DFT results

Formula, Symmetry, Functional, Spin-orbit-induced spin splitting in the valence band [meV], Valence-band spin-splitting strength αv [eV Å], Spin-orbit-induced spin splitting in the conduction band [meV], SOC-induced spin-splitting parameter α (conduction band) [eV Å]
PdHfSe2, "P21/c, monoclinic", r2SCAN + SOC, 0.00, 0.00, 0.00, 0.00